| crystal | symmetry | system | measured | functional | result |
|---|---|---|---|---|---|
| LaRuPbSi | P21/m | +2% uniaxial strain along [010] | - | PBEsol+DMFT | Sommerfeld coefficient 3.764 mJ/(mol K²) |
| Ca4SSe3 | P4/mmm | - | - | PBEsol | entropy S at T = 298.15 K 266.16 J/(mol K) |
| monoclinic Al₂In₂Y₃ | C2/m, no. 12 | - | - | r2SCAN | E_hull 76 meV per atom; cohesive energy (E_coh) 4.01 eV/atom; density of states at the Fermi level 0.68 per eV per atom; bare Sommerfeld coefficient 11.13 mJ/(mol K²); volumetric mass density 5.21 g/cm^3 |
| cubic Rh₂ZnSe₄ | Fd3̄m, no. 227 | - | - | r2SCAN | vibrational entropy S_vib at T = 50 K 17.5 J/(mol K); vibrational entropy S_vib at T = 100 K 66.5 J/(mol K); vibrational entropy S_vib at T = 200 K 156.8 J/(mol K); vibrational entropy S_vib at T = 298 K 219.8 J/(mol K); vibrational entropy S_vib at T = 600 K 337.4 J/(mol K); vibrational entropy S_vib at T = 1000 K 425.6 J/(mol K) |
| tetragonal ordered Si₀.₅Ge₀.₅C | P4̄m2, no. 115 | - | - | PET-OMAD-S (machine-learned potential) | average linear CTE at 300 K 2.987 ppm/K; thermodynamic Grüneisen parameter γth at 300 K 0.772; heat capacity Cp at 300 K 30.40 J/(mol K); entropy S at T = 298.15 K 23.22 J/(mol K) |
| L12 Al₃Zr | - | spin-orbit: if heavy | Al3Zr (tetragonal, I4/mmm): Sommerfeld coefficient 2.7 mJ/(mol K²) | r2SCAN with the coupling to phonons | r2SCAN electronic specific heat coefficient γ, including any spin-orbit correction 5.30 mJ/(mol K²) |
| hexagonal PdZr₃Hf₃Sb₂ | P6̄2m, no. 189 | under biaxial strain of +1.5% in the (0001) plane | - | PBEsol+DMFT | Sommerfeld coefficient 12.249 mJ/(mol K²) |
| hexagonal delafossite ScCuO₂ | - | - | - | r2SCAN, quasi-harmonic to first order, at constant pressure, with the electrons' part, if any | heat capacity at constant pressure at 300 K (r2SCAN) 78.8 J/(mol K) |